Computed values

sulvanite-type Cu3VSe4, electrons in the conduction band by r²SCAN with spin–orbit coupling (remark: The undoped crystal's own electrons and holes change the coefficient by 10 μV/K or more up to 10¹⁹ per cm³ at 900 K, and the second set's often at heavier doping and lower temperature too. Those values, of which some even have their sign reversed, hang on the gap, and on giving electrons and holes the same relaxation time. r2SCAN usually makes a gap too narrow. HSE06 gives these bands a gap of 1.69 eV) → Seebeck coefficient at 300 K (doping 1e+18 per cm³) -672 μV/K, Seebeck coefficient at 300 K (doping 1e+19 per cm³) -474 μV/K, Seebeck coefficient at 300 K (doping 1e+20 per cm³) -280 μV/K, Seebeck coefficient at 300 K (doping 1e+21 per cm³) -115 μV/K
Na3GaTe4 (I-42m) by PBEsol → volume 36.0 Å³ per atom
C2/c SrAl4O7 (100)/P63/mmc InSe (0001) heterojunction by r²SCAN+rVV10 with HSE06 band edges → valence offset (film less substrate) -0.784 eV, conduction offset (film less substrate) 3.69 eV
Co3GaC (Pm-3m) by HSE06 → volume 9.9 Å³ per atom
La2Rh3Ir3B4 (P2/m) by r2SCAN → mean Bader charge (La) 1.54 e, mean Bader charge (Rh) -0.35 e, mean Bader charge (Ir) -0.59 e, mean Bader charge (B) -0.06 e
CoCrFeO4 (Imma), Pb substituting for Fe, 1 in 4 by r2SCAN (remark: not the ground state) → lattice constant a 5.944 Å, lattice constant b 5.979 Å, lattice constant c 8.602 Å, mean distance from the doped site to its 4 nearest neighbours 2.186 Å, change in volume per atom 4.419 %
CoNi5Pt6 (Immm) by r2SCAN → plasma frequency 6.01 eV, rms Fermi velocity 4.53 ×10⁵ m/s, resistivity times mean free path 7.93 ×10⁻¹⁶ Ω m², lowest plasma frequency 5.75 eV, highest plasma frequency 6.19 eV, resistivity times mean free path along best axis 7.43 ×10⁻¹⁶ Ω m²
ScHfNi, (001) slab, slab thickness of about 8 Å, indexed in the ordered cell, Sc atoms nearest the surface replaced with Lu by HSE06 → work function 2.88 eV
RbEr2Cu3S5 (Cmcm) by r²SCAN shifted to the HSE06 gap → refractive index at long wavelengths 2.56, electronic permittivity 6.55, refractive index at 589 nm 2.78, birefringence at long wavelengths 0.093, birefringence at 589 nm 0.134, onset of direct absorption at 1 per μm 2.81 eV
LaSnO (P4/nmm), (100) surface, 6.1 Å film by LDA (remark: doubtful: it includes the strain energy of another functional's geometry) → surface energy 0.76 J/m²
LaNi4B (P6/mmm) by r2SCAN → mean Bader charge (La) 1.40 e, mean Bader charge (Ni) -0.26 e, mean Bader charge (B) -0.35 e
Zr6CuTe2 (P-62m) by r2SCAN → electron phonon coupling lambda 0.29, three lowest branches share of lambda 9 %, superconducting temperature 0.00 K, superconducting temperature anisotropic 0.00 K, Sommerfeld coefficient with phonon enhancement 15 mJ/(K² mol of formula units), states of both spins at Fermi level 0.56 per eV per atom
BaCoGa3 (Pm-3m) by r2SCAN → states at the Fermi level per eV per atom of its element (Ba 5d) 0.19, states at the Fermi level per eV per atom of its element (Co 3d) 0.42, states at the Fermi level per eV per atom of its element (Ga 4s) 0.008, states at the Fermi level per eV per atom of its element (Ga 4p) 0.13
rock-salt MnN (Fm-3m), dilute O_N center by r2SCAN → heat of solution at saturation 0.27 eV, change of volume 2.9 Å³ per solute atom
Ba3In2P4 (C2/c), H_i center by r²SCAN+rVV10 with HSE06 band edges → transition level above valence band (+1/-1) 0.71 eV, transition level below conduction band (+1/-1) 1.11 eV
NaInO2 (R-3m) by r2SCAN (remark: without LO-TO splitting) → top optical phonon 494 cm⁻¹
LaPd8Bi2 (Immm) by r2SCAN → absorption of a small sphere in water (400 to 700 nm) 17 μm²/μm³, absorption of a small sphere in water (700 to 1350 nm) 4.1 μm²/μm³
LiCaYBr6 (P-31c), H_i center, under the most favorable growth conditions for the defect by r²SCAN+rVV10 with HSE06 band edges → formation energy with Fermi level at valence band top (charge +1) -0.52 eV, formation energy with Fermi level at valence band top (charge 0) 2.98 eV, formation energy with Fermi level at valence band top (charge -1) 5.37 eV
Sr2CaSnTe4 (P2/m), (10-1) facet, outermost layer SrSnTe2, subsurface SrCaTe2, from the bulk band edges by r²SCAN+rVV10 → surface electron affinity 2.87 eV
La2Cu4AuGa3 (P-4m2) by r2SCAN → states at the Fermi level per eV per atom of its element (La 5d) 0.99, states at the Fermi level per eV per atom of its element (La 4f) 0.086, states at the Fermi level per eV per atom of its element (Cu 3d) 0.14, states at the Fermi level per eV per atom of its element (Au 5d) 0.12, states at the Fermi level per eV per atom of its element (Ga 4s) 0.044, states at the Fermi level per eV per atom of its element (Ga 4p) 0.71
RuAsTe (P21) by r2SCAN → mean Bader basin volume (Ru) 16.6 Å³, mean Bader basin volume (As) 19.4 Å³, mean Bader basin volume (Te) 23.8 Å³
Ga6Te5Se (Cmc21), start: r²SCAN by G0W0 from r²SCAN → least direct gap by G0W0 from r2SCAN 1.63 eV, excess of the least direct gap over the band gap by G0W0 from r2SCAN 0.11 eV
Fm-3m ZrN (100)/C2/m Lu2Si2O7 (010), fit 2 by r²SCAN+rVV10 (remark: this method failed a lab check: work of separation) → work of separation 1.60 J/m²
Zr2Co2Ge2C (C2/m) by r2SCAN → elastic constant (C44) 129 GPa, elastic constant (C55) 78.2 GPa, elastic constant (C66) 85.4 GPa, elastic constant (C15) 15.3 GPa, elastic constant (C25) 5.6 GPa, elastic constant (C35) -15.4 GPa
TiIrSi (Pnma) by rSCAN → density of states within about 0.4 eV of the Fermi level 0.600 states/eV per atom
AgPbFeF6 (P42nm) by r²SCAN+U shifted to the HSE06 gap → refractive index at 589 nm (across c) 1.69, refractive index at 589 nm (along c) 1.73
Ba2Ca3Bi4 (P21/c), valence-band holes by r²SCAN with spin–orbit coupling (remark: The undoped crystal's own electrons and holes change the coefficient by 10 μV/K or more up to 10¹⁸ per cm³ at 300 K, up to 10¹⁹ at 600 K and up to 10²⁰ at 900 K, and the second set's often at heavier doping and lower temperature too. Those values hang on the gap, and on giving electrons and holes the same relaxation time. r2SCAN usually makes a gap too narrow. HSE06 gives these bands a gap of 0.31 eV) → Seebeck coefficient at 300 K (doping 1e+18 per cm³) 408 μV/K, Seebeck coefficient at 300 K (doping 1e+19 per cm³) 279 μV/K, Seebeck coefficient at 300 K (doping 1e+20 per cm³) 116 μV/K, Seebeck coefficient at 300 K (doping 1e+21 per cm³) 12 μV/K
Pb2UTeO8 (P21/c), (010) facet, outermost layer O, subsurface Pb by r2SCAN → outer atoms move out from slab middle (O) -0.36 Å
Cu2HgSiTe2S2 (C2), V_Cu center by HSE06 → transition level above valence band (0/-1) 0.02 eV, transition level below conduction band (0/-1) 0.99 eV
Ta3Al2Si4 (C2), (001) facet by the study of adsorption in HSE06+D4 (starting from r²SCAN's structures) → adsorption energy of H by HSE06+D4 -0.81 eV
ScSeI (Pmmn) by r²SCAN+rVV10 → mean Bader basin volume (Sc) 10.8 Å³, mean Bader basin volume (Se) 33.7 Å³, mean Bader basin volume (I) 47.8 Å³
AgBi3O2(PO4)2 (P1), V_Ag center by r²SCAN with HSE06 band edges (remark: further charges may be stable) → unpaired electrons (charge 0) 1, unpaired electrons (charge -1) 0.00